First-principles data

| crystal | space group | case | method | remark | result |
|---|---|---|---|---|---|
| Cu<sub>7</sub>Co | Fm-3m, No. 225 | with the lattice vectors of Rh<sub>7</sub>Co | PBEsol | - | softest optical mode frequency at q = 0 (negative if unstable) 92.49 cm^-1 |
| HgNpGe<sub>2</sub>O<sub>8</sub> | C2/m, No. 12 | - | r2SCAN | - | convex hull distance ΔE<sub>hull</sub> 99 meV/atom; atomization energy per atom 4.81 eV atom⁻¹; theoretical density 5.89 g/cm^3; DFT+SOC formation energy -1.896 eV atom⁻¹ |
| CsRbBiF<sub>6</sub> | P-31c, No. 163 | - | r2SCAN | - | zz component of the F electric-field-gradient tensor in its principal axis system 11.2 ×10²¹ V/m²; asymmetry parameter η of the F EFG tensor 0.03 |
| Fr<sub>2</sub>FeSe<sub>2</sub> | Ibam, No. 72 | - | r2SCAN+rVV10 shifted to the HSE06 gap | - | calculated offset of the absorption onset above the band gap 0.27 eV; direct optical absorption onset E<sub>onset</sub> at 10 μm⁻¹ 2.63 eV; coefficient of direct absorption for 589 nm light 0.00 per μm; ideal solar cell efficiency η (thickness L = 0.5 μm, direct absorption) 9.5 % |
| Sm<sub>3</sub>Os | Pnma, No. 62 | - | r2SCAN | - | average volume of samarium atoms by Bader partitioning 25.7 Å3; average volume of osmium atoms by Bader partitioning 36.0 Å3 |
| LaTe<sub>3</sub> | Cmcm, No. 63 | - | HSE06 + spin-orbit coupling | - | intrinsic thermopower at 300 K with a scattering rate proportional to the density of states -23 μV K⁻¹; intrinsic thermopower at 600 K with a scattering rate proportional to the density of states -29 μV K⁻¹; intrinsic thermopower at 900 K with a scattering rate proportional to the density of states -33 μV K⁻¹ |
| Sc2IrIn | P4/mmm | - | r2SCAN | - | shear modulus 53.7 GPa; Young's modulus 137 GPa; Poisson's ratio (μ) 0.27; theoretical density 8.42 g/cm^3; bulk modulus −V(∂P/∂V) 99.6 GPa; universal anisotropic index 0.72 |
| Ba3SiO5 | I4/mcm | - | r2SCAN | without LO-TO splitting | highest optical phonon frequency at Γ 898 cm^-1 |